DFT results

We ran DFT-r2SCAN on tetragonal Hg4SiO4 (space group I41/a, no. 88) and found that its unit-cell volume is 641.5 Å³ and its number of atoms in the cell is 36.

We ran DFT (LDA) on MgIn (space group R-3m) and found that its unit-cell volume (hexagonal axes) is 132.6 Å³ and its number of formula units Z is 3.

We ran RPBE on YAG (Y3Al5O12) (space group Ia-3d) and found that its unit-cell volume is 1821 Å³ and its number of formula units Z is 8.

We ran DFT-r2SCAN on BaSnN2 (space group I-42d) and found that its unit-cell volume (16 atoms) is 296.6 Å³.

We ran optB86b-vdW on L12 ScAl3 (space group Pm-3m) and found that its unit-cell volume is 68.44 Å³, its number of formula units Z is 1 and its volume per atom is 17.11 Å³.

When monoclinic HfCu2S3 (space group P21/m, no. 11) is calculated with r²SCAN+D3(BJ), the unit-cell volume (Z = 2) is 222.6 Å³ and the volume per atom is 18.55 Å³.

We ran PET-OMAD-S (machine-learned potential) on C15 Ni2Hf and found that its unit-cell volume is 320.2 Å³, its number of formula units Z is 8 and its volume per atom is 13.34 Å³.

When monoclinic SiGe (space group Cm, no. 8) is calculated with DFT (LDA), the unit-cell volume is 247.3 Å³ and the number of formula units Z is 6.

We ran DFT-PBEsol on hexagonal NbYN2 (space group P63/mmc, no. 194) and found that its unit-cell volume (8 atoms) is 95.16 Å³.

We ran DFT (LDA) on Pb2Ti4O9Cl2 (space group C2/m) and found that its unit-cell volume (34 atoms) is 473.5 Å³.

We ran GFN1-xTB (tight binding) on monoclinic Ga6SbAs5 (space group Cm, no. 8) and found that its unit-cell volume is 628.4 Å³, its number of atoms in the cell is 24 and its volume per atom is 26.18 Å³.

When rhombohedral NiV3Hf2 (space group R-3m, no. 166) is calculated with r²SCAN+rVV10, the unit-cell volume (hexagonal axes, Z = 3) is 276.6 Å³.

When monoclinic SrTlCs2Br5 (space group Pm, no. 6) is calculated with DFT-r2SCAN, the unit-cell volume is 396.9 Å³, the number of atoms in the cell is 9 and the volume per atom is 44.10 Å³.

We ran DFT-PBEsol on InGa5Sb6 (space group P3m1) and found that its unit-cell volume (12 atoms) is 354.7 Å³ and its volume per atom is 29.56 Å³.

When Cu3GaSe4 (space group I-42m) is calculated with DFT-r2SCAN, the unit-cell volume is 335.5 Å³, the number of atoms in the cell is 16 and the volume per atom is 20.97 Å³.

We ran DFT-r2SCAN on cubic RhPt3 (space group Pm-3m, no. 221) and found that its unit-cell volume (Z = 1) is 59.59 Å³ and its volume per atom is 14.90 Å³.